Computed values

## rhombohedral Pb2MnV6O18 (R3, no. 146)
PBE+U results
conventional cell volume (hexagonal axes): 1079 Å³
number of formula units Z: 3

## rhombohedral Mg2IrCu3 (R-3m, no. 166)
BEEF-vdW results
conventional cell volume (hexagonal axes, 18 atoms): 273.8 Å³

## tetragonal molybdenum monoboride
DFT-r2SCAN results
conventional cell volume: 165.3 Å³
number of formula units Z: 8

## monoclinic titanium trisulfide (TiS3) (P2_1/m, no. 11)
DFT-r2SCAN results
conventional cell volume (8 atoms): 154.8 Å³

## monoclinic Bi4S3Te3 (Cm, no. 8)
PBE+D3(BJ) results
conventional cell volume: 582.6 Å³
number of formula units Z: 2
volume per atom: 29.13 Å³

## monoclinic Hf5ZrN4 (C2/m, no. 12)
DFT-r2SCAN results
conventional cell volume: 280.0 Å³
number of formula units Z: 2
volume per atom: 14.00 Å³

## rhombohedral Cu6HfTaTe7I (R3m, no. 160)
r2SCAN+rVV10 results
conventional cell volume (hexagonal axes): 1267 Å³
number of atoms in the cell: 48

## Li2CdGeSe2Te2 (Fmm2)
DFT-PBEsol results
conventional cell volume (32 atoms): 866.2 Å³